Computed values

Mn5Co6In [Cmmm]
functional: DFT-PBEsol
remark: another spin order may be lower
net magnetic moment: 20.03 μB/formula unit